Simulation summary

CaLaCo4 (space group No. 216), neutral cobalt antisite on the calcium site (Co_{Ca}), 24-atom cell
functional: HSE12
remark: doubtful: the run may have ended in a false, metastable or unconverged electronic or spin state
density of states within about 0.4 eV of the Fermi level: 0.388 states/eV per atom
spin polarisation near the Fermi level: -26.08 %
net spin moment of the cell: 23.72 μB
largest spin moment on one atom: 1.830 μB

Hf3ZrCN2 (space group R3m), Cl substituting for N (next to 6 Hf), 1 in 8
functional: r²SCAN+rVV10
density of states within about 0.4 eV of the Fermi level: 0.396 states/eV per atom